Within r2SCAN+D3(BJ), Cs2CaICl3 [#71] is found to have a conventional cell volume of 566.3 Å³, a number of formula units Z of 2 and a volume per atom of 40.45 Å³.